First-principles data

Calculations on Ga2GeO5 (Pnnm, orthorhombic) with HSE06 yield a highest principal lattice thermal conductivity at 300 K from the Peierls–Boltzmann equation with the HSE06 hybrid functional of 5.29 W/m-K.
With r2SCAN, we obtain for a (11-1) slab of Nd7ThRu8O24 (Pm, monoclinic) a surface energy per unit area of 1.66 J/m².
Calculations on Bi_Si substitutional impurity at the CoSi2(111)∥Si(111) interface, type-B orientation (areal density 1.95 × 10¹⁴ cm⁻²) with r2SCAN (remark: an idealized interface; this method failed its lab check) yield an electron barrier height of 0.25 eV and a valence-band Schottky barrier of 0.53 eV.
With PBEsol, we obtain for CuCNSe (R3m) a c33 of 191.9 GPa, a c44 of 8.52 GPa, a maximum phonon frequency at Γ (simulation cell) of 2151 cm^-1, a polycrystalline Poisson's ratio ν (Hill average) of 0.356, a longitudinal wave velocity of the polycrystalline aggregate of 4.326 km s⁻¹ and a transverse wave speed cT in a polycrystalline solid of 2.043 km s⁻¹.